Computed values

r2SCAN+rVV10 run on Al(OH)2Br·2H2O [No. 15] finished: longitudinal sound speed = 4.13 km/s, transverse sound speed = 2.08 km/s, mean sound speed = 2.33 km/s, Debye temperature = 315 K, minimum lattice thermal conductivity = 0.95 W/(m K)
r2SCAN+rVV10 run on Ga2CrTe4 [No. 164] (remark: metallic, and in good metals electrons carry most of the heat) finished: longitudinal sound speed = 2.91 km/s, transverse sound speed = 1.44 km/s, mean sound speed = 1.61 km/s, Debye temperature = 155 K, minimum lattice thermal conductivity = 0.34 W/(m K)